Computed values

La₂MgZnSe₅ (Cmc2₁, No. 36) / r²SCAN / 44 component of the elastic stiffness tensor in Voigt notation 28.4 GPa / 55 component of the elastic stiffness tensor in Voigt notation 39.9 GPa / 66 component of the elastic stiffness tensor in Voigt notation 33.6 GPa
Ba5Si6 (Cmmm) / r²SCAN / 11 component of the elastic stiffness tensor in Voigt notation 81.8 GPa / 12 component of the elastic stiffness tensor in Voigt notation 17.3 GPa / 13 component of the elastic stiffness tensor in Voigt notation 22.3 GPa / 22 component of the elastic stiffness tensor in Voigt notation 69.5 GPa / 23 component of the elastic stiffness tensor in Voigt notation 26.2 GPa / 33 component of the elastic stiffness tensor in Voigt notation 79.2 GPa